Simulation summary

DFT (r2SCAN) predicts that Mn3Al (Fm-3m) has a unit-cell volume (16 atoms) of 235.2 Å³ and a volume per atom of 14.70 Å³.

r2SCAN+U gives K6Co2O7 (P21/c) a unit cell volume (Z = 2) of 542.7 Å³.

PET-OMat-S (machine-learned potential) gives YIn3N4 (Pm-3m) a unit cell volume (8 atoms) of 108.6 Å³ and a volume per atom of 13.57 Å³.

r2SCAN+U+rVV10 gives VO(HCO2)2 (P4212) a unit cell volume (Z = 2) of 250.2 Å³.

GFN1-xTB (tight binding) gives Sn5Si9 (R3m) a unit cell volume (hexagonal axes) of 1059 Å³ and a number of formula units Z of 3.

DFT (r2SCAN) predicts that KAgF2 (P63/mmc) has a unit cell volume (Z = 2) of 131.2 Å³ and a volume per atom of 16.40 Å³.

GFN1-xTB (tight binding) gives SiGe (Pmma) a unit-cell volume of 92.41 Å³, a number of formula units Z of 2 and a volume per atom of 23.10 Å³.

hybrid DFT (HSE06) predicts that LiCdInS2 (P3m1) has a unit-cell volume of 121.2 Å³ and a number of formula units Z of 1.

DFT (r2SCAN) gives ZrTi2Sb (P42/mmc) a unit cell volume (Z = 2) of 155.2 Å³.

DFT (r2SCAN) predicts that lutetium oxyfluoride (R-3m) has a cell volume (hexagonal axes) of 222.8 Å³ and a number of atoms in the cell of 18.

DFT (PBEsol) gives Ca2Pd3Sb2 (C2/m) a unit-cell volume of 295.8 Å³ and a number of formula units Z of 2.

HSE06+D3 predicts that BiGa2S4 (P4/nnc) has a conventional cell volume of 641.8 Å³ and a number of atoms in the cell of 28.

r2SCAN+rVV10 predicts that Sb2O2Se (I4/mmm) has a cell volume V of 167.2 Å³ and a number of atoms in the cell of 10.

BEEF-vdW gives TcOF4 (C2/c) a unit cell volume of 1492 Å³ and a number of atoms in the cell of 96.

r2SCAN+U+rVV10 predicts that magnesium orthovanadate (Cmce) has a unit cell volume (52 atoms) of 566.8 Å³.

PET-OMAD-S (machine-learned potential) gives HfZrTi2As2 (Cmcm) a conventional cell volume of 408.8 Å³ and a number of atoms in the cell of 24.